{"formula": "LaCu2CmO4", "sg": "P-3m1, #164", "xc": "r2SCAN", "electron band mass [m_0]": 1.20}
{"formula": "Ni3K2Se4", "sg": "Fmmm, #69", "xc": "r2SCAN", "electron band mass [m_0]": 0.94}
{"formula": "Mo3ThRb2O12", "sg": "C2/c, #15", "xc": "r2SCAN", "electron band mass [m_0]": 7.10}
{"formula": "CsNH2SO3", "sg": "P21/c", "xc": "r2SCAN", "electron band mass [m_0]": 0.50}
{"formula": "AlGa3In2P2As4", "sg": "P1, #1", "xc": "r2SCAN", "electron band mass [m_0]": 0.10}
{"formula": "Na2MnSe2S", "sg": "C2/m", "xc": "r2SCAN", "electron band mass [m_0]": 2.00}
{"formula": "C21H13N3O2", "sg": "P-1, #2", "xc": "r²SCAN+rVV10", "electron band mass [m_0]": 9.10}
{"formula": "Sc2Br3", "sg": "C2/m, #12", "xc": "r²SCAN+rVV10", "electron band mass [m_0]": 2.10}
{"formula": "wurtzite ZnTe", "sg": "P63mc", "case": "-1.6% biaxial strain in the (10-10) plane", "experimental value": "unstrained ZnTe (cubic (Td), F-43m): electron mass 0.12 m_e (single crystal)", "xc": "N12", "electron band mass [m_0]": 0.10}
{"formula": "Rb2HgSe2O6", "sg": "R-3m, #166", "xc": "r2SCAN", "electron band mass [m_0]": 0.53}
{"formula": "BiLi2CsBr6", "sg": "R-3, #148", "xc": "r²SCAN-L", "electron band mass [m_0]": 0.95}
{"formula": "Be2Si2P3Sb", "sg": "C2, #5", "xc": "PBEsol", "electron band mass [m_0]": 0.27}
{"formula": "Al2LiNaSe4", "sg": "I-4, #82", "xc": "LDA+SOC", "electron band mass [m_0]": 0.23}
{"formula": "SrHOBr", "sg": "P63mc, #186", "case": "on the lattice of SrHOCl", "xc": "r2SCAN", "electron band mass [m_0]": 0.36}
{"formula": "TiCoBi2O6", "sg": "R3, #146", "xc": "r²SCAN+U", "electron band mass [m_0]": 1.50}
{"formula": "TiPu3Rb2O12", "sg": "R-3m, #166", "xc": "r2SCAN", "electron band mass [m_0]": 36.00}
{"formula": "orthorhombic EuI2", "sg": "Pbca, #61", "xc": "r²SCAN+rVV10", "electron band mass [m_0]": 1.40}
{"formula": "AgCoSe2O6", "sg": "Pna21, #33", "xc": "r²SCAN+U", "electron band mass [m_0]": 1.00}
{"formula": "ordered MgTe0.5S0.5", "sg": "I-42d, #122", "xc": "r²SCAN+rVV10", "electron band mass [m_0]": 0.26}
{"formula": "NpCrTl2O8", "sg": "Cmmm, #65", "xc": "r2SCAN", "electron band mass [m_0]": 25.00}
{"formula": "BaMn2O8", "sg": "P-3m1", "xc": "HSE06+D3(BJ)", "electron band mass [m_0]": 1.55}
{"formula": "RbIBr2", "sg": "P63/mmc, #194", "xc": "BEEF-vdW", "remark": "doubtful: it relaxed to a cell whose proportions differ from the given one's by over 8%", "electron band mass [m_0]": 0.73}
{"formula": "AgNa4Cl5", "sg": "R-3m, #166", "xc": "BLYP", "electron band mass [m_0]": 0.45}
{"formula": "LiTiNO", "sg": "Pmmn", "xc": "SCAN+rVV10", "remark": "doubtful: the cell isn't fully relaxed", "electron band mass [m_0]": 0.88}